{"compound": "tetragonal Ca4ScAg5 intermetallic", "space_group": "P4/mmm, tetragonal", "method": "DFT-r2SCAN", "interband ε2 (3 eV)": 4.2, "interband ε2 (5 eV)": 3.4}
{"compound": "P42/mnm GeO2(100) on P4/nmm BaHfN2(001)", "method": "r²SCAN+rVV10 with HSE06 band edges", "valence offset (film less substrate) [eV]": -3.70, "conduction offset (film less substrate) [eV]": -2.09}
{"compound": "orthorhombic Mg3Rh2Zn intermetallic", "space_group": "Cmmm, orthorhombic", "method": "DFT-r2SCAN", "nearest neighbours (Mg–Rh) [Å]": 2.63, "nearest neighbours (Mg–Zn) [Å]": 2.71}
{"compound": "BaCa5Te6", "space_group": "C2/m", "system": "interstitial Te, in the growth that favours it most", "method": "r²SCAN+rVV10 with HSE06 band edges", "formation energy with Fermi level at valence band top (charge +2) [eV]": 1.96, "formation energy with Fermi level at valence band top (charge +1) [eV]": 1.61, "formation energy with Fermi level at valence band top (charge 0) [eV]": 1.80, "formation energy with Fermi level at valence band top (charge -1) [eV]": 4.14, "formation energy with Fermi level at valence band top (charge -2) [eV]": 6.47}
{"compound": "orthorhombic Hf4Ru7As6 (hafnium ruthenium arsenide)", "space_group": "Amm2, orthorhombic", "method": "DFT-r2SCAN", "net magnetic moment [μB per atom]": 0.00}
{"compound": "tetragonal Ga2Al2Sn intermetallic", "space_group": "P4/mbm, tetragonal", "method": "DFT-r2SCAN", "resistivity times mean free path along worst axis [×10⁻¹⁶ Ω m²]": 9.30}
{"compound": "AuSnSb", "space_group": "P3m1", "system": "at 1.5 GPa", "method": "DFT-HSE06", "computed band gap [eV]": 0.00}
{"compound": "orthorhombic VPdB (vanadium palladium boride)", "space_group": "Cmcm, orthorhombic", "method": "DFT-r2SCAN", "interband ε2 (3 eV)": 15, "interband ε2 (5 eV)": 7.8}
{"compound": "tetragonal Ga3BP4", "space_group": "P-4m2, tetragonal", "method": "DFT-PBEsol", "elastic constant C13 [GPa]": 67.21, "elastic constant C33 [GPa]": 174.0, "elastic constant C44 [GPa]": 77.54, "Poisson's ratio (Hill average)": 0.236, "Vickers hardness (empirical estimate) [GPa]": 9.580, "longitudinal speed of sound in a polycrystal [km/s]": 6.750}
{"compound": "IrSn/diamond (111) metal-semiconductor junction", "method": "DFT-r2SCAN", "interface energy [J/m²]": 3.38}
{"compound": "Bi3InMo2O12", "space_group": "C2/c", "system": "N on O's site, site 8f at 0.09 0.48 0.09", "method": "r²SCAN with HSE06 band edges", "unpaired electrons (charge +2)": 1, "unpaired electrons (charge +1)": 0.00, "unpaired electrons (charge -1)": 0.00}
{"compound": "orthorhombic RbNaMgP2O7", "space_group": "Pna21, orthorhombic", "method": "DFT-r2SCAN", "computed band gap [eV]": 5.07}
{"compound": "Ga2TiO5", "space_group": "Cmcm", "method": "DFT-r2SCAN", "density [g/cm³]": 5.00, "energy above competing phases [meV/atom]": 43, "cohesive energy [eV/atom]": 5.58}
{"compound": "orthorhombic Ag2HgSnSe2S2", "space_group": "Fmm2, orthorhombic", "method": "r²SCAN+rVV10", "interband ε2 (0.5 eV)": 2.7, "interband ε2 (0.75 eV)": 2.8, "interband ε2 (1 eV)": 2.8, "interband ε2 (1.25 eV)": 2.9, "interband ε2 (1.5 eV)": 3.6, "interband ε2 (2 eV)": 4.7}
{"compound": "rhombohedral C2H3O3PPb", "space_group": "R-3, rhombohedral", "method": "r²SCAN+rVV10", "elastic constant (C11) [GPa]": 30.1, "elastic constant (C12) [GPa]": 8.7, "elastic constant (C13) [GPa]": 6.4, "elastic constant (C33) [GPa]": 93.4, "elastic constant (C44) [GPa]": 8.7, "elastic constant (C14) [GPa]": -0.1}
{"compound": "CaFe0.75V0.25O3", "space_group": "Pnma, orthorhombic", "system": "random mixed crystal", "method": "r²SCAN+U", "volume [Å³ per atom]": 10.9}
{"compound": "tetragonal GaAl4P2As3", "space_group": "I-4m2, tetragonal", "method": "DFT-r2SCAN", "hole mass (harmonic mean over directions) [m_e]": 0.279, "shear modulus (Hill average) [GPa]": 48.93, "Young's modulus (Hill average) [GPa]": 122.3, "elastic constant C11 [GPa]": 156.3, "elastic constant C12 [GPa]": 29.19}
{"compound": "tetragonal SrPbSe2 (strontium lead selenide)", "space_group": "P4/mmm, tetragonal", "method": "r²SCAN+rVV10 shifted to the HSE06 gap", "computed onset above band gap [eV]": 0.20, "onset of direct absorption at 10 per μm [eV]": 2.11, "direct absorption at 589 nm [per μm]": 9.8, "efficiency of an ideal solar cell 0.5 μm thick by direct absorption [%]": 27.8}
{"compound": "orthorhombic TlVO(SO4)2", "space_group": "P212121, orthorhombic", "system": "native Tl interstitial", "method": "r²SCAN with HSE06 band edges", "remark": "further charges may be stable", "unpaired electrons (charge +1)": 0.00, "unpaired electrons (charge 0)": 1}
{"compound": "rock-salt BaO", "space_group": "Fm-3m", "system": "neutral O vacancy, O-rich", "method": "DFT-r2SCAN", "unrelaxed formation energy [eV]": 6.30}
{"compound": "monoclinic La2Y3Ir2 intermetallic", "space_group": "C2/m, monoclinic", "method": "DFT-r2SCAN", "mean Bader charge (La) [e]": 0.81, "mean Bader charge (Y) [e]": 1.17, "mean Bader charge (Ir) [e]": -2.56}
{"compound": "monoclinic Ca2Ag3Sn2 intermetallic", "space_group": "C2/m, monoclinic", "method": "DFT-r2SCAN", "formation energy [eV per atom]": -0.40}
{"compound": "triclinic C14H34N4O4", "space_group": "P-1, triclinic", "method": "DFT-HSE06", "computed least direct gap [eV]": 7.16, "computed band gap with spin-orbit coupling [eV]": 7.12}
{"compound": "zinc-blende CdSe", "space_group": "F-43m", "system": "wavelength: 630, thickness: 500, diameter: 5, bias: 0, gap: HSE06, bands: semilocal, shift: 0.39", "method": "HSE06, with r²SCAN's spin-orbit correction and a shift set by hand", "remark": "with an input set by hand", "computed band gap in the photodiode [eV]": 1.75}
{"compound": "Ni3C (01-12) covered by Nb (110)", "method": "r²SCAN+rVV10", "work of separation [J/m²]": 4.52, "shortest distance across [Å]": 2.36, "contact potential [eV]": 0.108}
{"compound": "cubic Pb3SnO (lead tin oxide)", "space_group": "Pm-3m, cubic", "method": "MACE-MPA-0 (machine-learned potential)", "volume [Å³ per atom]": 26.1}
{"compound": "monoclinic InGaAs2 (indium gallium arsenide)", "space_group": "Cm, monoclinic", "system": "under biaxial strain of +1.5% in the (001) plane", "method": "DFT-PBEsol", "lowest optical phonon at the zone centre (negative if imaginary) [cm⁻¹]": 41.02}
{"compound": "PdAuIn", "space_group": "R-3m", "system": "(11-20) surface, 4.4 Å film", "method": "rev-vdW-DF2", "work function [eV]": 4.64}
{"compound": "Co5Pt", "space_group": "Cm", "method": "DFT-r2SCAN", "site moments (Pt) [μB]": 0.40}
{"compound": "orthorhombic SrCaZnAsP", "space_group": "Cmc21, orthorhombic", "system": "(100) slab, terminated by SrCaZnAsP over SrCaZnAsP", "method": "DFT-r2SCAN", "computed gap at face [eV]": 1.12}
{"compound": "hexagonal VNi6Cu2 intermetallic", "space_group": "P-62m, hexagonal", "method": "DFT-r2SCAN", "formation energy [eV per atom]": 0.02}
{"compound": "triclinic C11H9N5O6", "space_group": "P-1, triclinic", "method": "r²SCAN+rVV10", "mean electron effective mass [electron masses]": 4.60}